According to MACE-MPA-0 (machine-learned potential), Ag7Pt3 [Amm2] has a conventional cell volume (20 atoms) of 342.0 Å³.

According to vdW-DF2, MgZnCdSSe2 [Cc] has a unit cell volume of 654.6 Å³ and a number of formula units Z of 4.

At the r²SCAN level, Eu2BN2I [R-3m] shows a unit cell volume (hexagonal axes) of 401.6 Å³, a number of formula units Z of 3 and a volume per atom of 22.31 Å³.

At the r²SCAN+rVV10 level, ordered Cd0.5Zn0.5Se0.25Te0.75 [P3m1] shows a unit-cell volume of 238.2 Å³, a number of atoms in the cell of 8 and a volume per atom of 29.77 Å³.

According to r²SCAN, ZrGeO4 [I41/amd] has a unit cell volume (Z = 4) of 283.5 Å³.

According to PBE, Al3NiCo2 [P-3m1] has a volume of the conventional unit cell of 70.99 Å³, a number of formula units Z of 1 and a volume per atom of 11.83 Å³.

At the r²SCAN+D4 level, rock-salt holmium(III) nitride shows a volume of the unit cell (Z = 4) of 113.3 Å³.

At the HSE06+D3 level, TiZrS4 [P-3m1] shows a cell volume of 117.8 Å³ and a number of formula units Z of 1.

At the SevenNet-0 (machine-learned potential) level, ordered Hf0.5Zr0.25Ti0.25Si [Pm] shows a unit-cell volume of 134.7 Å³, a number of atoms in the cell of 8 and a volume per atom of 16.84 Å³.

At the r²SCAN-L level, MnRhPtGa [F-43m] shows a unit cell volume of 230.3 Å³ and a number of atoms in the cell of 16.

According to BEEF-vdW, PtMgSrGe2 [I-4m2] has a unit cell volume of 213.2 Å³, a number of formula units Z of 2 and a volume per atom of 21.32 Å³.

At the PET-OMAD-S (machine-learned potential) level, Hf5NbC3 [P31m] shows a volume of the conventional unit cell of 141.5 Å³ and a number of formula units Z of 1.